DFT results

| Formula | Space group | System | Method | Result |
|---|---|---|---|---|
| KTiNi5As2 | P4/mmm | - | r2SCAN meta-GGA | net magnetic moment 0.0 μB per atom |
| trigonal ZnBeS2 | P3m1, No. 156 | -3% biaxial strain in the (0001) plane | GW (G₀W₀@PBE) | calculated smallest direct gap 4.364 eV |
| LiTlSe | P4/nmm | - | HSE06 hybrid DFT | formation energy -0.9 eV per atom |
| trigonal ZrHf3S4Se4 | P3m1, No. 156 | sheet, 2 layers | PBE+D3(BJ) | cleavage energy 0.5 J/m² |